Calculated properties

Cd3ZnS4 [P-43m], S vacancy | DD-RSH-CAM | transition level above valence band (+2/0): 1.68 eV | transition level below conduction band (+2/0): 1.25 eV
RhSnS [P2_1/c], Rh monovacancy | r²SCAN with HSE06 band edges (remark: further charges may be stable) | transition level above valence band (+1/0): 0.26 eV | transition level below conduction band (+1/0): 0.29 eV
Zn2SnSiP4 [I-4], V on Sn's site | r²SCAN with HSE06 band edges | transition level above valence band (+1/0): 0.07 eV | transition level below conduction band (+1/0): 1.88 eV | transition level above valence band (0/-1): 0.74 eV | transition level below conduction band (0/-1): 1.20 eV
β-silver metavanadate [Cm], Si at the vanadium position, Wyckoff site 2a, x = 0.87, y = 0, z = 0.3 | r²SCAN with HSE06 band edges | transition level above valence band (0/-1): 0.81 eV | transition level below conduction band (0/-1): 2.04 eV
CsK2Sb (cesium potassium antimonide) [Fm-3m], H interstitial defect | hybrid DFT (HSE06) | transition level above valence band (+1/-1): 1.29 eV | transition level below conduction band (+1/-1): 0.48 eV
chalcopyrite BeGeAs2, interstitial Ge | r²SCAN with HSE06 band edges | transition level above valence band (+2/0): 0.62 eV | transition level below conduction band (+2/0): 0.68 eV
LaZnSbO [P4/nmm], Te at the Sb position | r²SCAN with HSE06 band edges | transition level above valence band (+1/0): 0.58 eV | transition level below conduction band (+1/0): 0.00 eV
CuGa3As2Se2 [P-4m2], N at the Se position | r²SCAN with HSE06 band edges | transition level above valence band (0/-1): 0.14 eV | transition level below conduction band (0/-1): 0.83 eV
CuC2N3 (copper(I) dicyanamide) [Cmcm], Cu monovacancy | hybrid DFT (HSE06) (remark: further charges may be stable) | transition level above valence band (0/-1): 1.16 eV | transition level below conduction band (0/-1): 2.24 eV
In–Ga–Zn–O glass (14.3 at.% In, 14.3 at.% Ga, 14.3 at.% Zn and 57.1 at.% O), Se at the Ga position, avg. over sites | DFT (r2SCAN) (remark: the same calculation in HSE06 failed its lab check; a learned potential made the glass) | transition level above valence band (+3/+2): 0.35 eV | transition level above valence band (+2/+1): -0.13 eV | transition level above valence band (+1/0): 2.34 eV | transition level above valence band (+3/+1): 0.11 eV
cubic indium(III) oxide, Mg–Mo complex (Mg_In–Mo_In) | DFT (r2SCAN) (remark: at or just beyond a band edge in HSE06) | transition level above valence band (+1/0): 2.16 eV
4H-silicon carbide [P6_3mc], As–S complex (As_Si–S_C) | DFT (r2SCAN) | transition level above valence band (+3/+2): 0.92 eV | transition level above valence band (+2/+1): 1.07 eV